Compound, Space group, Theory, Result
CuInAlTe4, C2221, r2SCAN+rVV10, unit-cell volume (112 atoms) 3530 Å³; volume per atom 31.52 Å³
Au2HgGeTe4, I-42m, SevenNet-0 (machine-learned potential), unit-cell volume 526.5 Å³; number of atoms in the cell 16
La3Ta2N3O4, I-4m2, MACE-MPA-0 (machine-learned potential), unit-cell volume 341.6 Å³; number of formula units Z 2; volume per atom 14.23 Å³
SrZn2P2, P-3m1, rVV10, unit-cell volume (Z = 1) 105.2 Å³; volume per atom 21.05 Å³
Mg4ZnS4Te, I-4, DFT (LDA), unit-cell volume (20 atoms) 466.6 Å³
bismuth sulfide iodide, Pmmn, HSE06+D3, unit-cell volume (Z = 2) 197.0 Å³; volume per atom 32.83 Å³
TaNbPt8, P4/m, r2SCAN+SOC, unit-cell volume (10 atoms) 155.7 Å³; volume per atom 15.57 Å³
Mg12Zn2InGa3, P-6, DFT (r2SCAN), unit-cell volume 358.9 Å³; number of formula units Z 1; volume per atom 19.94 Å³
Sc3Co2In, P4/mmm, DFT (r2SCAN), unit-cell volume (6 atoms) 107.6 Å³
ytterbium(II) bromide, Pbcn, DFT (PBEsol), unit-cell volume 377.2 Å³; number of atoms in the cell 12
FePt3, P4/mmm, CHGNet 0.3.0 (machine-learned potential), unit-cell volume (4 atoms) 58.99 Å³; volume per atom 14.75 Å³
InGaAl2N4, P-42m, DFT (PBEsol), unit-cell volume 94.60 Å³; number of formula units Z 1
LaIn2Sn2, P4/m, DFT (PBE), unit-cell volume 279.5 Å³; number of formula units Z 2; volume per atom 27.95 Å³
Zr2IrNi3, R-3m, SevenNet-0 (machine-learned potential), "unit-cell volume (hexagonal axes, 18 atoms) 264.5 Å³"
ZnBeS2, F-43m, DFT (r2SCAN), unit-cell volume 1087 Å³; number of formula units Z 16; volume per atom 16.99 Å³
NaCdSb, Pnma, MACE-MPA-0 (machine-learned potential), unit-cell volume (12 atoms) 329.6 Å³; volume per atom 27.47 Å³
cubic Mn3Ga, Fm-3m, SevenNet-l3i5 (machine-learned potential), unit-cell volume (16 atoms) 191.9 Å³
Y2ScHf3Ir6, Immm, DFT (r2SCAN), unit-cell volume 432.5 Å³; number of formula units Z 2
Na3OsS4, I4/mmm, DFT (r2SCAN), unit-cell volume (16 atoms) 330.4 Å³
LaZnGa, Imm2, r2SCAN+SOC, unit-cell volume (Z = 4) 269.9 Å³
Be3Zn3SSe5, P3m1, DFT (PBEsol), unit-cell volume (12 atoms) 229.7 Å³
AlB6N7, Fmm2, r2SCAN+D3(BJ), unit-cell volume 524.8 Å³; number of atoms in the cell 56
Cu2Nb3Se6, Cmc21, DFT (r2SCAN), unit-cell volume 879.1 Å³; number of formula units Z 4
pyrite-type platinum diantimonide, -, BEEF-vdW, unit-cell volume 289.2 Å³; number of formula units Z 4; volume per atom 24.10 Å³
Sc2RuIr, Fm-3m, vdW-DF3-opt1, unit-cell volume 257.6 Å³; number of atoms in the cell 16
Mg3Al2O3N2, R3m, HSE06+D3, "unit-cell volume (hexagonal axes, 30 atoms) 289.8 Å³"
Co3CuNi4, Cm, DFT (PBEsol), unit-cell volume (16 atoms) 168.0 Å³
Sc3C2I, P-3m1, PET-OMAD-S (machine-learned potential), unit-cell volume (6 atoms) 98.42 Å³; volume per atom 16.40 Å³
NbVN, P31m, optB88-vdW, unit-cell volume (Z = 3) 108.4 Å³
KAs4O6Br, P6/mmm, DFT (PBEsol), unit-cell volume 216.2 Å³; number of atoms in the cell 12
W2MoSe4Te2, Cm, PET-OMAD-S+D3(BJ) (machine-learned potential), unit-cell volume (Z = 2) 362.3 Å³; volume per atom 20.13 Å³
Be8HfSc3, Fmmm, r2SCAN+SOC, unit-cell volume (48 atoms) 653.2 Å³; volume per atom 13.61 Å³